Calculated properties

| Formula | Symmetry | Method | Result |
|---|---|---|---|
| Au3PSe4 | Pmn21 | r²SCAN | cell volume V (16 atoms) 395.9 Å³ |
| Mn2CuC | R-3m | PET-OMat-S (machine-learned potential) | unit cell volume (hexagonal axes, Z = 3) 129.6 Å³ |
| MgZr2Au3 | P4/mmm | HSE | volume of the conventional unit cell (Z = 1) 113.6 Å³ |
| La2Ag3Ni | Pmm2 | BEEF-vdW | cell volume V 146.7 Å³; number of formula units Z 1 |